Calculated properties

At the r²SCAN level, Ag2 In2 S5 Zn1 (Cm) shows a largest longitudinal piezoelectric stress constant of 0.34 C/m², a maximum d33 over all directions of 6.4 pC/N, a maximum shear piezoelectric coefficient d of 12.1 pC/N, a magnitude of the hydrostatic piezoelectric strain constant of 0.4 pC/N, a largest longitudinal piezoelectric voltage constant of 72.1 mV m/N and a maximum thickness-mode electromechanical coupling coefficient k_t² of 1.3 %. At the r²SCAN level, type-VIII clathrate silicon shows a largest longitudinal piezoelectric stress constant of 0.00 C/m², a maximum d33 over all directions of 0.0 pC/N, a maximum shear piezoelectric coefficient d of 0.0 pC/N, a magnitude of the hydrostatic piezoelectric strain constant of 0.0 pC/N, a largest longitudinal piezoelectric voltage constant of 0.2 mV m/N and a maximum thickness-mode electromechanical coupling coefficient k_t² of 0.0 %. According to r²SCAN, K2 O2 Sn1 (P2₁2₁2₁) has a largest longitudinal piezoelectric stress constant of 0.09 C/m², a maximum d33 over all directions of 3.1 pC/N, a maximum shear piezoelectric coefficient d of 7.9 pC/N, a magnitude of the hydrostatic piezoelectric strain constant of 0.0 pC/N, a largest longitudinal piezoelectric voltage constant of 41.0 mV m/N and a maximum thickness-mode electromechanical coupling coefficient k_t² of 0.2 %. At the r²SCAN level, GaAl2N3 (Cc) shows a largest longitudinal piezoelectric stress constant of 0.53 C/m², a maximum d33 over all directions of 1.5 pC/N, a maximum shear piezoelectric coefficient d of 2.5 pC/N, a magnitude of the hydrostatic piezoelectric strain constant of 0.0 pC/N, a largest longitudinal piezoelectric voltage constant of 18.9 mV m/N and a maximum thickness-mode electromechanical coupling coefficient k_t² of 0.8 %. At the r2SCAN+U and HSE06 level, Mn1 O7 Y3 (C222₁) shows a largest longitudinal piezoelectric stress constant of 0.12 C/m², a maximum d33 over all directions of 0.7 pC/N, a maximum shear piezoelectric coefficient d of 2.1 pC/N, a magnitude of the hydrostatic piezoelectric strain constant of 0.0 pC/N, a largest longitudinal piezoelectric voltage constant of 4.2 mV m/N and a maximum thickness-mode electromechanical coupling coefficient k_t² of 0.0 %. At the r²SCAN level, calcium hafnate (CaHfO₃) (P4mm) shows a largest longitudinal piezoelectric stress constant of 4.93 C/m², a magnitude of the hydrostatic piezoelectric strain constant of 10.3 pC/N, a largest longitudinal piezoelectric voltage constant of 158 mV m/N, a maximum thickness-mode electromechanical coupling coefficient k_t² of 36.0 % and a maximum squared thickness-shear coupling factor of 95.2 %.